compound, symmetry, case, theory, calculated band gap [eV], measured
Ta2Ge, I4/mcm, non-spin-polarized, r²SCAN, 0.00, "Ta2Ge (phase not stated): band gap 0 eV (a metal, no gap)"
KCuSe, P6_3/mmc, "(11-20) surface, 8.2 Å thin film", HSE12s, 2.53, -
V5S4, I4/m, "+1% strain along [001], no Poisson relaxation", vdW-DF2, 0.00, -
YSc3C2Se2, P3m1, -, r²SCAN, 0.00, -
Sr2Pt, R-3m, -, optB86b-vdW, 0.00, -
Rb2LaPuO6, Fm-3m, -, HSE06, 3.26, -
BaCaHf2O6, Fm-3m, fixed BaSrHf2O6 cell, DD-PBE0, 5.78, -
C9H10ClNO, P-1, -, HSE06, 2.79, -